DFT results

| compound | symmetry | theory | magnetisation [T] | spin polarisation at Fermi level [%] | measured |
|---|---|---|---|---|---|
| Na3Cr2VTe6 | C2/m | r²SCAN+rVV10 | 0.30 | 79 | - |
| MnPt3 | P63/mmc | DFT-r2SCAN | 0.93 | 20 | MnPt3 (Cu3Au (L1_2) type, Pm-3m): saturation magnetisation 0.804 T (80 K) |